Calculated properties

With anisotropic Eliashberg theory in r2SCAN, we obtain for Ba₆IrAu [R3] a T_c (anisotropic Eliashberg, r2SCAN) of 0.0 K. With anisotropic Eliashberg theory in r2SCAN, we obtain for Hf3ZrN2 [Pm] a T_c (anisotropic Eliashberg, r2SCAN) of 1.0 K.